Calculated properties

Q: What does PBEsol give for MgNbRuNi intermetallic (F4̄3m, no. 216)?
A: The cell volume V (Z = 4) is 230.2 Å³ and the volume per atom is 14.38 Å³.

Task: estimate the PBEsol result for Rh7Sn3 (C2/m).
Answer: cell volume V (20 atoms) 306.6 Å³ and volume per atom 15.33 Å³

Q: What does r²SCAN give for Fe₃Cu₃Sb₂As (P6̄, no. 174) (remark: not the ground state)?
A: The cell volume V (Z = 1) is 146.7 Å³.

Q: What does PET-OMAD-S (machine-learned potential) give for ZnAl2SnP4 (I-42m)?
A: The unit-cell volume (16 atoms) is 341.0 Å³ and the volume per atom is 21.31 Å³.

Q: What does Stillinger-Weber (force field) give for Hg₆S₅Te (P3m1, no. 156)?
A: The conventional cell volume is 315.7 Å³ and the number of atoms in the cell is 12.

Task: estimate the PBEsol result for TiNb4VN6 (P3m1).
Answer: unit cell volume (12 atoms) 119.6 Å³

Q: What does r²SCAN give for the zirconium niobium molybdenum nitride ZrNbMoN₅ (P1̄, no. 2)?
A: The unit cell volume is 426.9 Å³ and the number of atoms in the cell is 32.

Task: estimate the r²SCAN result for CdFe₂SiN₄ (Pmn2₁, no. 31).
Answer: unit cell volume (Z = 2) 186.4 Å³

Q: What does SevenNet-0 (machine-learned potential) give for the scandium rhodium nickel carbide ScRh₂NiC (P4/mmm, no. 123)?
A: The volume of the conventional unit cell (5 atoms) is 66.04 Å³.

Task: estimate the r²SCAN result for Sc3Pd2Pt6Sn4 (R-3m).
Answer: unit cell volume (hexagonal axes) 818.6 Å³ and number of atoms in the cell 45

Task: estimate the PET-OMAD-S (machine-learned potential) result for the molybdenum ruthenium telluride Mo₂RuTe₄ (P1̄, no. 2).
Answer: cell volume V 341.9 Å³ and number of atoms in the cell 14

Task: estimate the r²SCAN result for B2 AuZn (Pm-3m).
Answer: conventional cell volume 31.21 Å³, number of atoms in the cell 2 and volume per atom 15.61 Å³

Task: estimate the r²SCAN+D3(BJ) result for PSF3 (Pmn21).
Answer: unit cell volume (10 atoms) 176.5 Å³

Task: estimate the PBEsol result for KYO2 (P63/mmc).
Answer: conventional cell volume 125.7 Å³, number of atoms in the cell 8 and volume per atom 15.71 Å³

Q: What does r²SCAN give for Si₂OSe₃ (P4̄n2, no. 118)?
A: The unit-cell volume is 602.6 Å³ and the number of atoms in the cell is 24.

Q: What does r²SCAN give for Hg₂Pb intermetallic (P6₂22, no. 180)?
A: The volume of the unit cell is 242.7 Å³, the number of atoms in the cell is 9 and the volume per atom is 26.97 Å³.

Task: estimate the SevenNet-0 (machine-learned potential) result for the rubidium lithium nickel fluoride Rb₂LiNiF₆ (Fm3̄m, no. 225).
Answer: volume of the conventional unit cell (Z = 4) 577.1 Å³

Task: estimate the GFN1-xTB (tight binding) result for B₆N₅P (P6̄m2, no. 187).
Answer: volume of the unit cell (12 atoms) 125.1 Å³

Task: estimate the r²SCAN+rVV10 result for the cesium thallium phosphide Cs₂TlP₇ (Cm, no. 8).
Answer: conventional cell volume (20 atoms) 590.8 Å³

Q: What does Stillinger-Weber (force field) give for the cadmium mercury zinc selenide CdHgZnSe₃ (P3m1, no. 156)?
A: The cell volume is 156.2 Å³ and the number of formula units Z is 1.

Q: What does HSE06 give for TlInTeO₆ (P321, no. 150)?
A: The unit-cell volume is 345.1 Å³ and the number of atoms in the cell is 27.

Task: estimate the r²SCAN+rVV10 result for TiSnSSe₃ (Cm, no. 8).
Answer: conventional cell volume 285.3 Å³ and number of formula units Z 2

Q: What does HSE06 give for the barium titanium oxide Ba₃Ti₃O₈ (Cmcm, no. 63)?
A: The unit-cell volume (56 atoms) is 809.2 Å³ and the volume per atom is 14.45 Å³.

Task: estimate the AM05+U result for Sc2SbSe (R-3m).
Answer: cell volume (hexagonal axes, Z = 3) 264.2 Å³

Q: What does r²SCAN give for LaNi8P5 (Pmmn)?
A: The unit cell volume (Z = 2) is 352.2 Å³.

Q: What does PBEsol give for Pb3GeSi2N8 (Pm)?
A: The unit cell volume is 197.2 Å³ and the number of atoms in the cell is 14.

Task: estimate the HSE06 result for Pb4SSe2Te (Pmm2).
Answer: unit cell volume 243.2 Å³ and number of atoms in the cell 8

Task: estimate the vdW-DF-cx result for the cesium sodium selenide CsNaSe (P6̄m2, no. 187).
Answer: unit-cell volume (Z = 1) 106.6 Å³ and volume per atom 35.52 Å³

Task: estimate the LDA result for CdGeAsP (I2₁2₁2₁, no. 24).
Answer: conventional cell volume (Z = 4) 369.7 Å³

Q: What does r²SCAN+rVV10 give for the zirconium cobalt silicide Zr₂CoSi₂ (C2/m, no. 12)?
A: The cell volume (20 atoms) is 315.9 Å³.

Q: What does r²SCAN give for the mercury indium arsenide HgInAs (C2/m, no. 12)?
A: The unit cell volume (Z = 4) is 291.1 Å³.

Task: estimate the HSE06 result for MgZnBiSbN4 (Pc).
Answer: unit cell volume (Z = 2) 236.2 Å³